Rb₆VCl₈ [Fm3̄m, no. 225] was studied in r2SCAN+U+rVV10, where its 4p orbital population per Rb atom (occupied states) equals 6.0, its occupied Rb 4p band centre relative to the VBM equals -10.76 eV, its 3d orbital population per V atom (occupied states) equals 3.6, its occupied V 3d band centre relative to the VBM equals -0.70 eV, its 3p orbital population per Cl atom (occupied states) equals 5.7 and its occupied Cl 3p band centre relative to the VBM equals -3.09 eV.

Sc₄Ag₃Ga₂ [C2/m, no. 12] was studied in DFT (r2SCAN), where its 4p orbital population per Ga atom (occupied states) equals 2.9 and its occupied Ga 4p band centre relative to EF equals -2.29 eV.

Within r2SCAN+U, scheelite-type UGeO₄ is found to have a 6d orbital population per U atom (occupied states) of 1.4, an occupied U 6d band centre relative to the VBM of -4.93 eV, a 5f orbital population per U atom (occupied states) of 2.6, an occupied U 5f band centre relative to the VBM of -0.99 eV, a 4s orbital population per Ge atom (occupied states) of 0.5 and an occupied Ge 4s band centre relative to the VBM of -8.56 eV.

Pt₃In₅Sn [C2/c, no. 15] was studied in DFT (r2SCAN), where its 5d orbital population per Pt atom (occupied states) equals 9.0, its occupied Pt 5d band centre relative to EF equals -3.61 eV, its 5s orbital population per In atom (occupied states) equals 1.1, its occupied In 5s band centre relative to EF equals -5.99 eV, its 5p orbital population per In atom (occupied states) equals 1.9 and its occupied In 5p band centre relative to EF equals -3.70 eV.

Within DFT (r2SCAN), Al [R3̄m, no. 166] is found to have a 3p orbital population per Al atom (occupied states) of 2.0 and an occupied Al 3p band centre relative to EF of -4.52 eV.

Within DFT (r2SCAN), Cs3(NH3)4F3 [I-43d] is found to have a 5p orbital population per Cs atom (occupied states) of 6.0, an occupied Cs 5p band centre relative to the VBM of -6.11 eV, a 2p orbital population per N atom (occupied states) of 4.4, an occupied N 2p band centre relative to the VBM of -3.08 eV, a 1s orbital population per H atom (occupied states) of 0.5 and an occupied H 1s band centre relative to the VBM of -5.21 eV.

Within DFT (r2SCAN), ZrCuAg₂ [Pmm2, no. 25] is found to have a 4d orbital population per Zr atom (occupied states) of 3.2, an occupied Zr 4d band centre relative to EF of -1.85 eV, a 3d orbital population per Cu atom (occupied states) of 9.7, an occupied Cu 3d band centre relative to EF of -3.10 eV, a 4d orbital population per Ag atom (occupied states) of 9.8 and an occupied Ag 4d band centre relative to EF of -5.07 eV.

Y3Ru2Pd [P4/mmm] was studied in DFT (r2SCAN), where its 4d orbital population per Y atom (occupied states) equals 2.0, its occupied Y 4d band centre relative to EF equals -1.97 eV, its 4d orbital population per Ru atom (occupied states) equals 7.5, its occupied Ru 4d band centre relative to EF equals -1.53 eV, its 4d orbital population per Pd atom (occupied states) equals 9.3 and its occupied Pd 4d band centre relative to EF equals -3.27 eV.

HfTi₂NbN₄ [P2/m, no. 10] was studied in DFT (r2SCAN), where its 5d orbital population per Hf atom (occupied states) equals 2.3, its occupied Hf 5d band centre relative to EF equals -5.05 eV, its 3d orbital population per Ti atom (occupied states) equals 2.5, its occupied Ti 3d band centre relative to EF equals -4.00 eV, its 4d orbital population per Nb atom (occupied states) equals 3.5 and its occupied Nb 4d band centre relative to EF equals -4.09 eV.

Within DFT (r2SCAN), TiMnSi4 [P2] is found to have a 3d orbital population per Ti atom (occupied states) of 3.3, an occupied Ti 3d band centre relative to EF of -2.17 eV, a 3d orbital population per Mn atom (occupied states) of 6.0, an occupied Mn 3d band centre relative to EF of -2.55 eV, a 3p orbital population per Si atom (occupied states) of 2.8 and an occupied Si 3p band centre relative to EF of -4.80 eV.

Zr4Cu3As8 [P-4m2] was studied in DFT (r2SCAN), where its 4p orbital population per As atom (occupied states) equals 3.7 and its occupied As 4p band centre relative to EF equals -4.20 eV.

LiSr₂ScSi₂ [Ibam, no. 72] was studied in DFT (r2SCAN), where its 3d orbital population per Sc atom (occupied states) equals 1.8, its occupied Sc 3d band centre relative to the VBM equals -1.38 eV, its 3p orbital population per Si atom (occupied states) equals 4.1 and its occupied Si 3p band centre relative to the VBM equals -1.34 eV.

Ti₂Pd₉Au [P4/mmm, no. 123] was studied in DFT (r2SCAN), where its 3d orbital population per Ti atom (occupied states) equals 2.6, its occupied Ti 3d band centre relative to EF equals -2.57 eV, its 4d orbital population per Pd atom (occupied states) equals 9.3, its occupied Pd 4d band centre relative to EF equals -2.87 eV, its 5d orbital population per Au atom (occupied states) equals 9.7 and its occupied Au 5d band centre relative to EF equals -4.02 eV.

Within DFT (r2SCAN), LaFe₂Al₉ [P6/mmm, no. 191] is found to have a 3p orbital population per Al atom (occupied states) of 2.1 and an occupied Al 3p band centre relative to EF of -3.51 eV.

CaPt5Sn2 [Immm] was studied in DFT (r2SCAN), where its 5d orbital population per Pt atom (occupied states) equals 9.1, its occupied Pt 5d band centre relative to EF equals -3.36 eV, its 5s orbital population per Sn atom (occupied states) equals 1.5, its occupied Sn 5s band centre relative to EF equals -8.28 eV, its 5p orbital population per Sn atom (occupied states) equals 2.8 and its occupied Sn 5p band centre relative to EF equals -4.27 eV.

Within r2SCAN+rVV10, Rb₃Tl₂AgCl₆ [C2/m, no. 12] is found to have a 4p orbital population per Rb atom (occupied states) of 6.0, an occupied Rb 4p band centre relative to the VBM of -9.45 eV, a 6s orbital population per Tl atom (occupied states) of 1.9, an occupied Tl 6s band centre relative to the VBM of -3.11 eV, a 6p orbital population per Tl atom (occupied states) of 0.8 and a 4d orbital population per Ag atom (occupied states) of 10.